Computed values

We ran DFT-r2SCAN on VAgSe2 (Pbcm) and found that its electron density-of-states effective mass is 3.2 m_0, its conduction band effective density of states N_c at 300 K is 1.5e+20 per cm³, its E(next same-spin CB) − E(lowest CB) is 0.00 eV, its effective mass of holes is 3.5 m_0, its valence-band density-of-states effective mass is 5.9 m_0 and its valence band effective density of states N_v at 300 K is 3.6e+20 per cm³.